Simulation summary

Within optB86b-vdW, monoclinic AsB4P3 (Cm) is found to have a conventional cell volume (16 atoms) of 195.8 Å³. rhombohedral AlBa2Mg3 (R-3m) was studied in HSE06 hybrid DFT, where its conventional cell volume (hexagonal axes, Z = 3) equals 572.6 Å³ and its volume per atom equals 31.81 Å³. hexagonal AlC2Nb3 (P6_3/mmc) was studied in SevenNet-l3i5 (machine-learned potential), where its conventional cell volume (12 atoms) equals 164.1 Å³ and its volume per atom equals 13.68 Å³. Within r2SCAN meta-GGA, tetragonal IrPtSiSnSr (P4/nmm) is found to have a unit cell volume (Z = 2) of 197.8 Å³.